Calculated properties

PBE+D3(BJ) run on CsCl-type CsBr finished: volume of the unit cell (Z = 1) = 79.56 Å³
PET-OMat-S (machine-learned potential) run on MgSn₄SeTe₄ [I4mm] finished: cell volume (20 atoms) = 616.6 Å³
PET-OMat-S (machine-learned potential) run on Ta₅NbCN₂ [P3m1] finished: cell volume = 123.5 Å³, number of atoms in the cell = 9
r²SCAN run on TiMnCo [Cmcm] finished: unit cell volume (Z = 8) = 325.2 Å³
Stillinger-Weber (force field) run on Cd₂Zn₂STe₃ [Amm2] finished: unit-cell volume = 458.1 Å³, number of atoms in the cell = 16
r²SCAN run on Li₄PaHf₃S₈ [R-3m] finished: volume of the unit cell (hexagonal axes) = 865.4 Å³, number of formula units Z = 3
MACE-MPA-0 (machine-learned potential) run on Cu4SbAs [P4mm] finished: conventional cell volume (6 atoms) = 93.10 Å³, volume per atom = 15.52 Å³
PET-MAD-S 1.6 (machine-learned potential) run on SnS₂ [Fd-3m] finished: unit-cell volume = 1132 Å³, number of formula units Z = 16
HSE run on Li₂Ba₂AsBi [Amm2] finished: volume of the conventional unit cell (Z = 8) = 1448 Å³
SevenNet-0 (machine-learned potential) run on Zn₅S₄Se [Cm] finished: conventional cell volume = 417.5 Å³, number of formula units Z = 2
r²SCAN run on Mg9In14GeS32 [R3m] finished: volume of the conventional unit cell (hexagonal axes, Z = 3) = 3738 Å³
GGA-PBEsol run on USb₂ [P4/nmm] finished: cell volume (6 atoms) = 153.7 Å³, volume per atom = 25.61 Å³
r²SCAN run on K₂ZrSe₃ [Cmc2₁] finished: unit cell volume = 787.9 Å³, number of formula units Z = 4
DFT-LDA run on L12 TiCo₃ [Pm-3m] (remark: doubtful) finished: conventional cell volume (4 atoms) = 42.78 Å³
r²SCAN run on LaPb₂ [I4₁/amd] finished: volume of the conventional unit cell = 747.6 Å³, number of formula units Z = 8, volume per atom = 31.15 Å³
PBE+D3(BJ) run on InTe [C2/m] finished: unit cell volume (Z = 4) = 244.2 Å³